Calculated properties

C$_{8}$H$_{12}$O$_{4}$ [P$\bar{1}$]; HSE06+D3(BJ); unit cell volume (Z = 1): 195.6 Å³
bismuth tantalate [P$\bar{4}$m2]; DFT (PBE); unit cell volume: 76.60 Å³; number of formula units Z: 1
MgPb [R$\bar{3}$m]; DFT (PBE); unit cell volume (hexagonal axes): 160.8 Å³; number of atoms in the cell: 6; volume per atom: 26.79 Å³
Ti2SnC [R3m]; DFT (PBEsol); unit cell volume (hexagonal axes, 12 atoms): 174.8 Å³; volume per atom: 14.57 Å³
ReW$_{3}$O$_{12}$ [Im$\bar{3}$m]; DFT (PBEsol); unit cell volume (32 atoms): 438.3 Å³; volume per atom: 13.70 Å³
LuHBr$_{2}$ [P6$_{3}$/mmc]; HSE06+D3; unit cell volume (Z = 2): 172.4 Å³
KAu$_{2}$P [I$\bar{4}$2d]; DFT (r2SCAN); unit cell volume: 489.2 Å³; number of formula units Z: 4
La2FeRuAs2O2 [P-4m2]; DFT (r2SCAN); unit cell volume (8 atoms): 145.0 Å³; volume per atom: 18.13 Å³
B$_{3}$C$_{2}$N$_{3}$ [R$\bar{3}$c]; r2SCAN+rVV10; unit cell volume (hexagonal axes): 5167 Å³; number of formula units Z: 72; volume per atom: 8.970 Å³
Hf$_{3}$Pd$_{4}$Ge [Im$\bar{3}$m]; r2SCAN-L; unit cell volume (16 atoms): 284.8 Å³
LiAsTeO6 [P-31c]; DFT (r2SCAN); unit cell volume: 200.5 Å³; number of formula units Z: 2
LiCuO2 [P3m1]; DFT (PBEsol); unit cell volume (4 atoms): 37.59 Å³
ordered Al$_{0.25}$In$_{0.75}$P [P$\bar{4}$3m]; WC; unit cell volume (8 atoms): 192.3 Å³
NaTlSe2S [Cm]; PET-MAD-S 1.6 (machine-learned potential) (remark: doubtful: it relaxed to a cell whose proportions differ from the given one's by over 8%); unit cell volume (Z = 2): 286.2 Å³
Pt$_{10}$CdIn [Cmmm]; DFT (r2SCAN); unit cell volume (24 atoms): 381.4 Å³
BaMg$_{4}$Pb$_{2}$Si [P4/mmm]; DFT (LDA); unit cell volume: 207.7 Å³; number of atoms in the cell: 8
KSi2O2F5 [C2]; DFT (PBE); unit cell volume (Z = 4): 682.8 Å³
Mg$_{3}$AlGaSe$_{6}$ [R3m]; DFT (PBEsol); unit cell volume (hexagonal axes): 798.0 Å³; number of formula units Z: 3
Ca$_{3}$Au$_{2}$Bi$_{2}$ [Cmmm]; r2SCAN+rVV10; unit cell volume: 369.0 Å³; number of formula units Z: 2
TiCoNi$_{2}$Al$_{4}$ [Pm]; PET-OMat-S (machine-learned potential); unit cell volume (Z = 1): 113.7 Å³; volume per atom: 14.21 Å³
N$_{2}$S$_{3}$O$_{2}$ [C2/c]; r2SCAN+D4; unit cell volume (Z = 4): 479.4 Å³
TaNb$_{2}$C$_{3}$ [Immm]; PET-MAD-S 1.6 (machine-learned potential); unit cell volume: 135.3 Å³; number of formula units Z: 2
cubic cesium germanium iodide; r2SCAN+rVV10; unit cell volume (Z = 1): 203.1 Å³; volume per atom: 40.62 Å³
silicon; DFT (PBE); unit cell volume: 163.5 Å³; number of atoms in the cell: 8